Simulation summary

CaCuSn [Imm2]
functional: r²SCAN
cell volume V: 796.7 Å³
number of formula units Z: 12

TiSnO$_{4}$ [Cmmm]
functional: AM05
cell volume V: 137.8 Å³
number of formula units Z: 2

Co$_{3}$Ni$_{8}$ [C2/m]
functional: r²SCAN
cell volume V: 232.5 Å³
number of atoms in the cell: 22

NaIrCl4 [C2/m]
functional: r2SCAN+rVV10
cell volume V (12 atoms): 265.4 Å³
volume per atom: 22.12 Å³

TaRe2B [I-4]
functional: r²SCAN
cell volume V: 422.4 Å³
number of formula units Z: 8

NdNiIn$_{4}$ [Cmcm]
functional: r²SCAN
cell volume V (24 atoms): 537.4 Å³

Cd3SSe2 [Cmc21]
functional: SOGGA11
cell volume V (24 atoms): 730.4 Å³

Sn$_{3}$PbGe$_{4}$Si$_{4}$ [Cm]
functional: GGA-PBEsol
cell volume V: 617.7 Å³
number of atoms in the cell: 24
volume per atom: 25.74 Å³

zinc tin nitride [P3m1]
functional: revPBE+D3(BJ)
cell volume V (4 atoms): 55.37 Å³
volume per atom: 13.84 Å³

TiNbAl4 [F222]
functional: MACE-MPA-0 (machine-learned potential)
cell volume V (Z = 4): 402.0 Å³

Ti$_{2}$WHg [P4/mmm]
functional: r²SCAN
cell volume V (Z = 1): 68.52 Å³
volume per atom: 17.13 Å³

KBiHf$_{2}$O$_{6}$ [P4/mmm]
functional: GGA-PBEsol
cell volume V: 135.6 Å³
number of atoms in the cell: 10
volume per atom: 13.56 Å³